Simulation summary

At the band alignment (HSE06, as a correction to r²SCAN+rVV10) level, the (001) surface of SrCd2Br6 in C2/m shows a lowest carrier injection barrier from CdTe calculated with the HSE06 hybrid functional of 0.27 eV, an E_CBM − E_CBM(CdTe) for the most stable facet in HSE06 of 0.27 eV and a hole barrier height Φ_h from CdTe (HSE06, most stable facet) of 2.27 eV.